Simulation summary

crystal  space group  theory  result
hexagonal tin germanide SnGe  P-6m2, #187  LDA  volume of the unit cell 112.5 Å³; number of atoms in the cell 4
rock-salt rubidium fluoride  Fm-3m, #225  r2SCAN+D4  volume of the unit cell 177.8 Å³; number of atoms in the cell 8; volume per atom 22.23 Å³
tetragonal intermetallic WMn3Pt12  P4/mmm, #123  r²SCAN  volume of the unit cell (16 atoms) 241.1 Å³
trigonal mercury tin sulfide HgSnS  P3m1, #156  r²SCAN  volume of the unit cell 82.12 Å³; number of atoms in the cell 3
KBe4P3  P4/mmm  r2SCAN+rVV10  volume of the unit cell 124.2 Å³; number of formula units Z 1
Ir7In  Fm-3m  r²SCAN  volume of the unit cell (Z = 4) 471.5 Å³; volume per atom 14.74 Å³
triclinic HfAg2BaSe3S  P1, #1  PBEsol  volume of the unit cell 210.7 Å³; number of formula units Z 1
Y3C  R-3c  r2SCAN+SOC  volume of the unit cell (hexagonal axes) 603.5 Å³; number of formula units Z 6
tetragonal hafnium zirconium titanium phosphide HfZrTi2P2  I4mm, #107  PBEsol  volume of the unit cell (12 atoms) 189.9 Å³
monoclinic thallium bismuth telluride Tl5BiTe4  C2/m, #12  PBEsol  volume of the unit cell (20 atoms) 690.9 Å³; volume per atom 34.54 Å³
orthorhombic AlGaB2P4  Amm2, #38  LDA  volume of the unit cell 246.3 Å³; number of atoms in the cell 16
PdThN  P4/nmm  r2SCAN+rVV10  volume of the unit cell (Z = 2) 116.8 Å³